First-principles data

According to r²SCAN, ZnBiRbF6 (P-31c) has an enthalpy of formation of -2.65 eV per atom.
At the r²SCAN level, EuOs2P2 (I4/mmm) shows an enthalpy of formation of -0.79 eV per atom.
At the r²SCAN level, a randomly mixed alloy of TaNb (Nb fraction 0.25) (Im-3m) shows an enthalpy of formation of 0.00 eV per atom.
According to GGA-PBEsol, ordered Mg0.125Cd0.5Zn0.375Se (P3m1) has an enthalpy of formation of -0.66 eV per atom.
At the PBEsol+D3(BJ) level, ordered LiCNSe0.5S0.5 (Pm) (remark: doubtful: it includes the strain energy of another functional's geometry) shows an enthalpy of formation of -0.26 eV per atom.
At the r2SCAN+U level, NpLaLi2F8 (I-4) shows an enthalpy of formation of -3.92 eV per atom.
At the r²SCAN level, Ag2SmGe2 (I4/mmm) shows an enthalpy of formation of -0.45 eV per atom.
At the r²SCAN level, Y6IrSi2 (P-62m) shows an enthalpy of formation of -0.67 eV per atom.
At the r²SCAN level, Cu2Cs3I (P4/mmm) shows an enthalpy of formation of -0.30 eV per atom.
At the r²SCAN level, GaAu2Pd3 (Cmmm) shows an enthalpy of formation of -0.36 eV per atom.
At the r²SCAN level, Th2Se5 (Pbcn) shows an enthalpy of formation of -1.78 eV per atom.
At the r²SCAN level, LiBa3Ir2O9 (P63/mmc) shows an enthalpy of formation of -2.00 eV per atom.